First-principles data

With DFT-r2SCAN, we obtain for Al2AuBa2 (R-3m, #166) a cell volume (hexagonal axes) of 524.6 Å³, a number of atoms in the cell of 15 and a volume per atom of 34.97 Å³. With HSE06+D3, we obtain for BrHgI (Cmc21, #36) a cell volume of 476.5 Å³ and a number of atoms in the cell of 12. Calculations on GePPt5 (P4/mmm, #123) with r²SCAN+rVV10 yield a cell volume of 106.0 Å³ and a number of formula units Z of 1. Calculations on AgCuLi2S2 (P-6m2, #187) with DFT (LDA) yield a cell volume of 90.53 Å³, a number of formula units Z of 1 and a volume per atom of 15.09 Å³. With DFT-PBEsol, we obtain for NbSi4W (Amm2, #38) a cell volume (12 atoms) of 169.6 Å³. With r²SCAN+rVV10, we obtain for TlYTe4 (I4/mcm) a cell volume of 794.4 Å³ and a number of atoms in the cell of 24. With DFT-r2SCAN, we obtain for MoO8V2 (C2/m, #12) a cell volume (Z = 2) of 274.9 Å³. Calculations on HfNbSe8Zr2 (C2/m, #12) with rVV10 yield a cell volume (24 atoms) of 600.0 Å³.